Q: What does r2SCAN give for monoclinic PdHf2S4 (C2/m)?
A: The bulk elastic modulus is 65 GPa.

Task: estimate the r2SCAN result for Yb2Au (Pnma).
Answer: bulk elastic modulus 50 GPa

Task: estimate the r2SCAN result for rhombohedral CoIrGeSi3 (R3m).
Answer: bulk elastic modulus 166 GPa

Task: estimate the rVV10 result for CeNI (P4/nmm).
Answer: bulk elastic modulus 39 GPa

Task: estimate the r2SCAN result for hexagonal Pt2InSn (P-6m2).
Answer: bulk elastic modulus 139 GPa

Q: What does r2SCAN give for monoclinic Sc4FeSeS2 (P2/m)?
A: The bulk elastic modulus is 87 GPa.

Task: estimate the PBEsol result for cubic MgRhSb (F-43m).
Answer: bulk elastic modulus 108 GPa

Q: What does r2SCAN give for cubic NbFe5 (F-43m)?
A: The bulk elastic modulus is 171 GPa.

Q: What does LAK give for rhombohedral Sb (R-3m) (remark: it relaxed far from the starting structure)?
A: The bulk elastic modulus is 17 GPa.
In the lab, it shows a bulk modulus of 38.3 GPa (298 K, isothermal).

Task: estimate the r2SCAN result for Er4Rh3Pt9 (Pm-3m).
Answer: bulk elastic modulus 190 GPa

Task: estimate the r²SCAN+U result for Na4Mg2CrSiO8 (P1).
Answer: bulk elastic modulus 76 GPa

Task: estimate the SevenNet-0 (machine-learned potential) result for tetragonal Mo5WCo2 (P-4m2).
Answer: bulk elastic modulus 283 GPa

Q: What does r2SCAN give for orthorhombic YAlB4 (Cmmm)?
A: The bulk elastic modulus is 181 GPa.

Task: estimate the PBEsol result for tetragonal AgPtAu6 (I4/mmm).
Answer: bulk elastic modulus 179 GPa

Q: What does r2SCAN give for tetragonal MgRu3Si2 (P4/mmm)?
A: The bulk elastic modulus is 198 GPa.

Task: estimate the r2SCAN result for TaNb3Se2 (P4mm).
Answer: bulk elastic modulus 64 GPa

Task: estimate the r2SCAN result for tetragonal Fe4Co4PtGa (P4/mmm).
Answer: bulk elastic modulus 191 GPa

Task: estimate the PBEsol result for tetragonal IrCuZnSn (I-4m2).
Answer: bulk elastic modulus 171 GPa

Task: estimate the r2SCAN result for tetragonal YTaGe (I4/mmm).
Answer: bulk elastic modulus 108 GPa

Q: What does r²SCAN+rVV10 give for C14H6CaCuN2O8 (P21/c)?
A: The bulk elastic modulus is 27 GPa.

Task: estimate the r2SCAN result for hexagonal Ag3F4 (P6_3/m).
Answer: bulk elastic modulus 67 GPa

Q: What does PBE+U, under hydrostatic pressure give for scheelite-type BaWO4 (I41/a)?
A: The bulk elastic modulus is 55 GPa.
Experiment gives it a bulk modulus of 57 GPa.

Q: What does PBEsol give for CaTl2Br4 (C2/m)?
A: The bulk elastic modulus is 13 GPa.

Q: What does r²SCAN+U give for melilite-type Sr2CoGe2O7?
A: The bulk elastic modulus is 85 GPa.